formula & space group & functional & remark & result \\
\hline
cubic RhCo$_{7}$ & #225 & PBEsol+DMFT & - & electronic heat capacity coefficient γ 112.64 mJ/(mol K²) \\
triclinic ScZr$_{9}$O$_{20}$ & #1 & DFT-r2SCAN & - & energy above hull 74 meV/atom; cohesive energy 7.35 eV/atom; states at Fermi level 0.24 per eV per atom; unenhanced Sommerfeld coefficient 17.1 mJ/(mol K²); density 5.81 g/cm³ \\
TbNiAl2 & Cmcm & DFT-r2SCAN & - & energy above hull 0.0 meV/atom; states at Fermi level 0.40 per eV per atom; unenhanced Sommerfeld coefficient 3.76 mJ/(mol K²); density 6.34 g/cm³ \\
rhombohedral Sr$_{2}$Mn$_{2}$Ni$_{15}$ & #166 & DFT-r2SCAN & - & energy above hull 58 meV/atom; cohesive energy 4.24 eV/atom; states at Fermi level 0.94 per eV per atom; unenhanced Sommerfeld coefficient 42.0 mJ/(mol K²); density 7.73 g/cm³ \\
orthorhombic ordered Cd$_{0.25}$Zn$_{0.75}$Se & #38 & r²SCAN+rVV10 & - & vibrational entropy (50 K) 11.4 J/(mol K); vibrational entropy (100 K) 29.4 J/(mol K); vibrational entropy (200 K) 57.2 J/(mol K); vibrational entropy (298 K) 75.8 J/(mol K); vibrational entropy (600 K) 109.6 J/(mol K); vibrational entropy (1000 K) 135.0 J/(mol K) \\
amorphous Zr63Al37 oxide & - & r²SCAN+rVV10 & a learned potential made the glass & vibrational entropy at 300 K 2.03 k_B per atom; zero-point energy 75.9 meV/atom \\
hexagonal ScMoSnN & #187 & PBEsol+DMFT & - & electronic heat capacity coefficient γ 4.048 mJ/(mol K²) \\
B2 RuGa & Pm-3m & DFT-r2SCAN & - & isochoric heat capacity (50 K) 12.8 J/(mol K); isochoric heat capacity (100 K) 31.4 J/(mol K); isochoric heat capacity (200 K) 43.8 J/(mol K); isochoric heat capacity (298 K) 47.0 J/(mol K); isochoric heat capacity (600 K) 49.2 J/(mol K); isochoric heat capacity (1000 K) 49.6 J/(mol K) \\
triclinic AuCl$_{6}$F$_{2}$ & #2 & r²SCAN+rVV10 & - & energy above hull 44 meV/atom; cohesive energy 1.99 eV/atom; states at Fermi level 0.50 per eV per atom; unenhanced Sommerfeld coefficient 10.71 mJ/(mol K²); density 3.72 g/cm³; formation energy with spin-orbit coupling -0.503 eV/atom \\
tetragonal V$_{2}$CO & #141 & PBEsol+DMFT & - & electronic heat capacity coefficient γ 17.108 mJ/(mol K²) \\
Sn2O(CN2) & Pccn & DFT-r2SCAN & - & vibrational entropy (50 K) 21.0 J/(mol K); vibrational entropy (100 K) 54.0 J/(mol K); vibrational entropy (200 K) 109.2 J/(mol K); vibrational entropy (298 K) 151.2 J/(mol K); vibrational entropy (600 K) 237.0 J/(mol K); vibrational entropy (1000 K) 306.6 J/(mol K) \\
orthorhombic YAg$_{7}$Zn$_{5}$ & #44 & DFT-r2SCAN & - & energy above hull 4 meV/atom; cohesive energy 2.59 eV/atom; states at Fermi level 0.37 per eV per atom; unenhanced Sommerfeld coefficient 11.3 mJ/(mol K²); density 8.86 g/cm³ \\